DFT results

CuNbO3 (C2/m) by r2SCAN+rVV10 => unit cell volume (Z = 8) 530.8 Å³
NbMnSi (P-62m) by r2SCAN => unit cell volume 129.2 Å³, number of atoms in the cell 9
Mg2H3F (Cmcm) by r2SCAN => unit cell volume (24 atoms) 247.9 Å³
CaAg2In (I4/mmm) by PBEsol => unit cell volume (8 atoms) 166.1 Å³
LaNiO6I (P312) by HISS => unit cell volume 119.4 Å³, number of atoms in the cell 9
La2Pt2In (P4/mbm) by LDA => unit cell volume (Z = 2) 232.6 Å³
LaNi4PdAs3 (Cmcm) by r2SCAN => unit cell volume (36 atoms) 562.0 Å³
Pb6ZnSTe6 (R3m) by PBEsol => unit cell volume (hexagonal axes) 1284 Å³, number of atoms in the cell 42, volume per atom 30.57 Å³
Mn2FeCo (F-43m) by r2SCAN => unit cell volume (Z = 4) 201.9 Å³
rock-salt BaSe (Fm-3m) by PET-MAD-S 1.6+D3(BJ) (machine-learned potential) => unit cell volume 287.7 Å³, number of atoms in the cell 8
HfTa (Pm-3m) by PBEsol => unit cell volume (Z = 1) 38.55 Å³, volume per atom 19.28 Å³
Cs2SiSe3 (C2/m) by r2SCAN => unit cell volume (Z = 4) 907.7 Å³
Sr3NiCoO5 (C2/c) by r2SCAN+U => unit cell volume 556.4 Å³, number of atoms in the cell 40
AgAlSnS4 (P4322) by r2SCAN => unit cell volume 578.5 Å³, number of atoms in the cell 28
hexagonal WC by SevenNet-0 (machine-learned potential) => unit cell volume 21.15 Å³, number of atoms in the cell 2
CoPS3 (C2/m) by HSEsol => unit cell volume 389.6 Å³, number of atoms in the cell 20, volume per atom 19.48 Å³
Ba2Ru3ZnP4 (P4/nmm) by r2SCAN+rVV10 => unit cell volume (Z = 2) 399.8 Å³
CoPd (R-3m) by MACE-MPA-0 (machine-learned potential) => unit cell volume (hexagonal axes) 80.74 Å³, number of formula units Z 3, volume per atom 13.46 Å³
CaZnCl4 (I41/a) by PBEsol+D3(BJ) => unit cell volume (Z = 4) 527.3 Å³, volume per atom 21.97 Å³
MgZrRh (P4/nmm) by vdW-DF3-opt1 => unit cell volume 107.3 Å³, number of atoms in the cell 6
Cs4Pb4Sn5 (I4mm) by r2SCAN => unit cell volume 1220 Å³, number of atoms in the cell 26
Sr2MnSeO6 (I4/m) by HSE06 (remark: not the ground state) => unit cell volume (Z = 2) 234.0 Å³
Zn2Sb2S5 (C2/c) by r2SCAN+rVV10 => unit cell volume (Z = 4) 802.8 Å³, volume per atom 22.30 Å³
WC-type MoN (P-6m2) by PBEsol => unit cell volume 19.83 Å³, number of atoms in the cell 2
scheelite-type BaWO4 by PBE => unit cell volume 418.6 Å³, number of atoms in the cell 24
Cs8Co5O14 (P321) by r2SCAN+U => unit cell volume (27 atoms) 716.9 Å³
Li2Ta2Se3S (P3m1) by PBEsol => unit cell volume (8 atoms) 135.8 Å³
TlPbI3 (Cmcm) by r2SCAN => unit cell volume (Z = 4) 844.8 Å³
Co5Ag6Cu (P3m1) by PBE => unit cell volume 175.4 Å³, number of formula units Z 1
ZrIrIn (P-62m) by r2SCAN => unit cell volume (9 atoms) 169.9 Å³, volume per atom 18.88 Å³
K3Sc2V3O12 (Ia-3d) by PBEsol => unit cell volume 2184 Å³, number of atoms in the cell 160
ScAl4N5 (Immm) by MACE-MPA-0 (machine-learned potential) => unit cell volume 183.3 Å³, number of formula units Z 2